HfLa$_{3}$Sb$_{5}$ (space group P6$_{3}$/mcm), 121Sb Mössbauer spectroscopy
functional: r2SCAN+rVV10
mean isomer shift δ with respect to InSb: 0.39 mm/s

MgZn3O4 (space group Cm), (010) surface
functional: r2SCAN meta-GGA
surface energy σ: 1.26 J/m^2

Ta$_{4}$GeB$_{2}$As (space group P-6m2)
functional: r2SCAN meta-GGA
η of the EFG at As: 0.00
As quadrupolar coupling constant C$_{Q}$ (absolute value): 21.2 MHz
maximum arsenic nuclear quadrupole resonance (NQR) frequency: 10.6 MHz

bilayer with MgBr$_{2}$ on top of CdPSe$_{3}$
functional: HSE06 with r2SCAN's spin-orbit shift
computed band gap E$_{g}$ of CdPSe$_{3}$: 2.37 eV
computed band gap E$_{g}$ of MgBr$_{2}$: 5.90 eV

ZnCoZr$_{6}$ (space group I4/mmm)
functional: r2SCAN + spin-orbit coupling
spin-only magnetisation: 0.08 T

Bi$_{2}$SeO$_{10}$Te$_{2}$ (space group C2/c)
functional: r2SCAN meta-GGA
G: 21 GPa
Young's modulus (Y): 54 GPa

AgKRb$_{2}$F$_{5}$ (space group C2/m)
functional: r2SCAN meta-GGA
m$_{e}$*[001]: 0.27 m₀

Cr$_{3}$Zn$_{2}$O$_{8}$ (space group P6$_{3}$mc)
functional: r2SCAN+U
mean force-constant self-term for Zn: 151 N/m
mean force-constant self-term for Cr: 385 N/m
mean force-constant self-term for O: 224 N/m

alpha-Mg$_{2}$C$_{3}$, point defect $\mathrm{P_{C}}$, Wyckoff site 4g, x = 0.21, y = 0.88, z = 0, growth conditions minimizing the defect's E$_{form}$
functional: r2SCAN with HSE06 band edges
remark: further charges may be stable
defect formation energy E^f for a mid-gap Fermi level: 2.61 eV

C7H18Br2N4OPdS (space group P-1)
functional: HSE06 hybrid DFT
computed E$_{g}$ (direct): 4.18 eV
computed SOC-corrected band gap: 4.16 eV

Co$_{2}$LiO$_{4}$ (space group P2/m)
functional: r2SCAN + spin-orbit coupling
MCA constant: 0.21 MJ/m³
MAE: 0.087 meV per magnetic atom

Mn$_{2}$LaBaSe$_{5}$ (space group P4/mmm)
functional: r2SCAN+rVV10
average net Bader charge per Ba atom: 1.55 e
average net Bader charge per La atom: 1.86 e
average net Bader charge per Mn atom: 1.14 e
average net Bader charge per Se atom: -1.14 e

Mg$_{2}$CaK$_{3}$F$_{9}$ (space group P-3m1)
functional: r2SCAN meta-GGA
V/N: 14.0 A^3/atom

Ru$_{3}$Mo (space group P6$_{3}$/mmc)
functional: r2SCAN meta-GGA
298 K rms displacement ⟨u_c²⟩^(1/2) of molybdenum atoms: 0.061 angstrom
rms thermal displacement of Mo atoms normal to the c axis at 298 K: 0.056 angstrom
298 K rms displacement ⟨u_c²⟩^(1/2) of ruthenium atoms: 0.056 angstrom
rms thermal displacement of Ru atoms normal to the c axis at 298 K: 0.052 angstrom

W$_{2}$SrO$_{6}$ (space group C2/m)
functional: r2SCAN+U
band gap pressure coefficient: -14.3 meV/GPa
computed band gap volume deformation potential: 1.24 eV
computed V(∂E$_{g}$^dir/∂V): 1.15 eV
logarithmic derivative of the magnetic moment with respect to volume: 0.11
bulk modulus: 86.3 GPa

Mo$_{3}$NaO$_{8}$ (space group C2/m)
functional: r2SCAN+U shifted to the HSE06 gap
computed E$_{onset}$ − E$_{g}$: 0.29 eV
photon energy hν at the 10 per micron onset of direct absorption: 2.72 eV
α$_{dir}$(589 nm): 0.00 per μm
ideal solar conversion efficiency of a 0.5 micron thick PV cell without phonon-assisted absorption: 9.9 %

molybdenum chromium manganese boride Mo3Cr2MnB4 (space group Amm2, no. 38), (0 1 0) facet, outermost layer half a layer of B, subsurface Mo and, on the other side, outermost layer half a layer of B, subsurface MoMnB2
functional: r2SCAN meta-GGA
mean specific surface energy: 3.31 J/m^2
average of the principal surface stresses (mean of both faces, tension positive): 2.6 N/m

Ti$_{5}$MgO$_{10}$ (space group P2$_{1}$)
functional: PBEsol+DMFT at 600 K, paramagnetic
largest instantaneous local magnetic moment along one axis from DMFT: 1.39 μ_B
largest screened local moment along one axis from paramagnetic DMFT: 0.95 μ_B
computed energy gap of the paramagnetic state from dynamical mean-field theory: 1.0 eV

Zn$_{2}$CuPdBa$_{4}$ (space group P-6m2), (11-20) face, d$_{slab}$ = 4.5 Å
functional: HSE06 hybrid DFT
electron work function: 2.38 eV

zinc-blende GaN, hole transport
functional: r2SCAN + spin-orbit coupling
maximum PF/τ at 300 K: 22 ×10¹⁰ W/(m K² s)
maximum PF/τ at 600 K: 60 ×10¹⁰ W/(m K² s)
maximum PF/τ at 900 K: 100 ×10¹⁰ W/(m K² s)

Bi$_{2}$Ca$_{3}$ (space group R-3)
functional: r2SCAN meta-GGA
remark: without LO-TO splitting
maximum zone-center phonon frequency (no LO-TO splitting): 210 cm-1

PtV$_{2}$C (space group R-3m)
functional: r2SCAN meta-GGA
position of the reflectivity dip: 450 nm
reflectance at the dip: 53 %

C10H13CuN3O6 (space group P-1)
functional: r2SCAN+rVV10
main component V$_{zz}$ of the EFG tensor at Cu: -10.5 ×10²¹ V/m²
η of the EFG at Cu: 0.03
Cu quadrupolar coupling constant C$_{Q}$ (absolute value): 55.7 MHz
maximum copper nuclear quadrupole resonance (NQR) frequency: 27.8 MHz

InCuSn$_{2}$ (space group P4/mmm)
functional: PET-OMat-S (machine-learned potential)
formation energy from the elements: 0.18 eV per atom

Fr3CrF6 (space group Fm-3m)
functional: HSE06 hybrid DFT
computed band gap: 5.60 eV

P4/nmm BaHI(001) on P3221 SiO2(10-11), fit 2
functional: r2SCAN+rVV10 with HSE06 band edges
VBO (BaHI relative to SiO$_{2}$): 3.33 eV
CBO (BaHI relative to SiO$_{2}$): -1.05 eV

SnTlCsS$_{3}$ (space group P-1)
functional: r2SCAN+rVV10
average net Bader charge per Cs atom: 0.83 e
average net Bader charge per Tl atom: 0.60 e
average net Bader charge per Sn atom: 1.54 e
average net Bader charge per S atom: -0.99 e

InAlN$_{2}$ (space group P3m1)
functional: LAK
hole eff. mass (directional harmonic avg.): 0.550 m₀

InZn$_{2}$RhBa (space group P4/mmm)
functional: r2SCAN meta-GGA
main component V$_{zz}$ of the EFG tensor at Ba: -0.68 ×10²¹ V/m²
η of the EFG at Ba: 0.00
Ba quadrupolar coupling constant C$_{Q}$ (absolute value): 3.87 MHz
maximum barium nuclear quadrupole resonance (NQR) frequency: 1.94 MHz
main component V$_{zz}$ of the EFG tensor at Rh: 1.40 ×10²¹ V/m²
η of the EFG at Rh: 0.00

MgSiAsP (space group I212121), electrons
functional: HSE06 + spin-orbit coupling
S (300 K, doping 1e+18 cm⁻³): -355 μV K⁻¹
S (300 K, doping 1e+19 cm⁻³): -171 μV K⁻¹
S (300 K, doping 1e+20 cm⁻³): -64 μV K⁻¹

PdBi$_{2}$O$_{4}$ (space group P4/ncc)
functional: r2SCAN meta-GGA
energy spacing of the two uppermost valence bands: 0.00 eV

Al$_{5}$P$_{3}$Sb$_{2}$ (space group Imm2), (100) face, d$_{slab}$ = 8.1 Å
functional: r2SCAN meta-GGA
computed E$_{g}$ (direct): 1.491 eV